DFT results

2H-BaNiO3 [P63/mmc] was studied in evGW0@r2SCAN, where its calculated widest DOS gap near the Fermi level E_F equals 3.345 eV and its calculated energy gap between occupied and unoccupied states equals 3.345 eV.

CB electrons in coesite (SiO2) was studied in r2SCAN+SOC, where its thermopower at 600 K for a doping level of 1e+18 cm⁻³ equals -488 μV K⁻¹, its thermopower at 600 K for a doping level of 1e+19 cm⁻³ equals -293 μV K⁻¹ and its thermopower at 600 K for a doping level of 1e+20 cm⁻³ equals -120 μV K⁻¹.

The (010) surface of InBiS2 [C2/m, monoclinic] (9.3 Å thin film) was studied in EV93, where its VBM depth below vacuum equals 4.21 eV.

The (100) surface of rock-salt ThN was studied in r2SCAN, where its γ_surf equals 1.25 J m-2.